Computed values

GGA-PBEsol predicts that K1 S1 Sb1 Se1 (Cm, No. 8) has a unit-cell volume (32 atoms) of 867.3 Å³ and a volume per atom of 27.10 Å³.

PET-OMAD-S+D3(BJ) (machine-learned potential) gives S2 Si1 (P2₁/c, No. 14) a unit-cell volume (12 atoms) of 250.6 Å³ and a volume per atom of 20.89 Å³.